Computed values

Li7Si2 (P-3m1) | r²SCAN | density 1.31 g/cm^3 | cohesion energy 2.50 eV atom⁻¹ | N(EF) 0.236 per eV per atom [lab value: Li7Si2 (Pbam): density 1.292 g/cm³]
SrMg₂As₂ (#164) | GGA-PBE | density 3.74 g/cm^3 | signed distance to the hull of all other phases (positive above) -127 meV per atom | cohesion energy 3.08 eV atom⁻¹
Ta₂N₃F (#12) | r²SCAN | density 8.55 g/cm^3 | signed distance to the hull of all other phases (positive above) 58 meV per atom | cohesion energy 6.85 eV atom⁻¹
Li₁₀Pd₃Si₂ (#8) | r²SCAN+rVV10 | density 3.47 g/cm^3 | signed distance to the hull of all other phases (positive above) 14 meV per atom | cohesion energy 2.96 eV atom⁻¹ | N(EF) 0.28 per eV per atom
LiMnCl3 (R3c) | r²SCAN+U | density 2.73 g/cm^3
KOH·4H₂O (#109), non-spin-polarized | r²SCAN+rVV10 | density 1.83 g/cm^3 | cohesion energy 3.57 eV atom⁻¹
ordered KAuTe₀.₅Se₀.₅ (#189) | GGA-PBE | density 5.78 g/cm^3 | signed distance to the hull of all other phases (positive above) 25 meV per atom | cohesion energy 2.84 eV atom⁻¹ | N(EF) 0.019 per eV per atom
Ba3Gd2WO9 (P-3m1) | r²SCAN+U | density 7.30 g/cm^3